First-principles data

Os-189 Mossbauer data on orthorhombic Ba2 Ca1 N4 Os1 [No. 59] was studied in DFT-r2SCAN, where its Os IS (vs. 189Ir source) equals -2.26 mm/s. Os-189 Mossbauer data on monoclinic Cu1 Na1 O5 Os1 [No. 15] was studied in DFT-r2SCAN, where its Os IS (vs. 189Ir source) equals -1.86 mm/s. Within r²SCAN+rVV10, the 189Os Mössbauer spectrum of Y4OsBr4 [C2/c] is found to have an Os IS (vs. 189Ir source) of -1.47 mm/s. Within DFT-r2SCAN, Os-189 Mossbauer data on cubic Ca1 O6 Os1 Ra2 [No. 225] is found to have an Os IS (vs. 189Ir source) of -0.96 mm/s. Os-189 Mossbauer data on tetragonal Nb2 Os1 Pt1 Sn2 [No. 122] was studied in DFT-r2SCAN, where its Os IS (vs. 189Ir source) equals -0.73 mm/s.